Simulation summary

formula  symmetry  method  result
barium cadmium phosphide Ba2CdP2  Cmc21  PET-MAD-S 1.6 (machine-learned potential)  unit-cell volume (20 atoms) 613.2 Å³
LaYO2BrI  Imm2  HSE06+D3(BJ)  unit cell volume 524.4 Å³; number of atoms in the cell 24; volume per atom 21.85 Å³